## AlGdO2 (No. 14)
DFT-r2SCAN results
unit cell volume (Z = 20): 1015 Å³